monoclinic cesium indium titanium iodide Cs$_{2}$InTiI$_{6}$ (space group C2/m)
functional: r²SCAN+U+rVV10 shifted to the HSE06 gap
n(589 nm) at 6° from the a axis: 2.03
n(589 nm, E nearly ⊥ ac): 2.11
n(589 nm, E ⊥ ab): 2.44

monoclinic barium uranium titanium oxide BaUTiO$_{6}$ (space group P2$_{1}$/c)
functional: r²SCAN shifted to the HSE06 gap + spin-orbit coupling
refractive index at 589 nm for light polarized along b: 2.00
index of refraction at 589 nm for light polarized 25° from the c-axis: 2.03
n(589 nm) at 11° from the a axis: 2.09

Sr2UNpO6 (space group P21/c)
functional: r²SCAN+U shifted to the HSE06 gap
index of refraction at 589 nm for light polarized 24° from the c-axis: 2.15
refractive index at 589 nm for light polarized along b: 2.16
n(589 nm) at 11° from the a axis: 2.18

SbF5 (space group C2/c)
functional: r²SCAN+rVV10 shifted to the HSE06 gap
index of refraction for c-polarized light (589 nm): 1.48
refractive index at 589 nm for light polarized along b: 1.50
n(589 nm) for E ⊥ bc: 1.51

tetragonal SrVH$_{2}$O (space group I4/mcm)
functional: r²SCAN shifted to the HSE06 gap
ordinary refractive index at 589 nm: 2.25
index of refraction for c-polarized light (589 nm): 2.34

rhombohedral magnesium indium iridium oxide Mg$_{2}$InIrO$_{6}$ (space group R3)
functional: r²SCAN shifted to the HSE06 gap
ordinary refractive index at 589 nm: 1.83
index of refraction for c-polarized light (589 nm): 1.51

C22H10O4 (space group P-1)
functional: r²SCAN+rVV10 shifted to the HSE06 gap
refractive index at 589 nm in a direction 35° from the b axis: 1.58
index of refraction at 589 nm for light polarized 44° from the c-axis: 2.33
index of refraction at 589 nm for light polarized 46° from the c-axis: 2.39

triclinic K$_{2}$VSe$_{2}$S (space group P-1)
functional: r²SCAN+rVV10 shifted to the HSE06 gap
n(589 nm) at 9° from the a axis: 2.16
n(589 nm, E nearly ⊥ ac): 2.49
n(589 nm) nearly ⊥ ab: 2.90